Calculated properties

When a (2 0 -1)-oriented Ca2WO5 surface (space group C2, No. 5) (top layer Ca, then O) is calculated with r2SCAN meta-GGA, the energy of the lowest unoccupied surface state below the CBM is 0.32 eV and the azimuthally averaged tensile surface stress is 0.4 N/m.
When a (1 1 1)-oriented cubic Sr2MgWO6 surface (top layer a half layer of Mg, then SrO3) is calculated with r2SCAN meta-GGA, the energy of the lowest unoccupied surface state below the CBM is 0.24 eV and the azimuthally averaged tensile surface stress is -0.8 N/m.
When a (1 0 3)-oriented anti-Ruddlesden–Popper Ca4As2O surface (top layer a half layer of Ca, then As) is calculated with r2SCAN meta-GGA, the energy of the lowest unoccupied surface state below the CBM is 0.58 eV and the azimuthally averaged tensile surface stress is -0.2 N/m.
When a (10-10)-oriented KZnSb surface (space group P63/mmc, No. 194) (top layer Zn (out of ZnSb), then Sb (out of ZnSb) and 2 K) is calculated with r2SCAN+rVV10, the energy of the lowest unoccupied surface state below the CBM is 0.69 eV and the azimuthally averaged tensile surface stress is -0.1 N/m.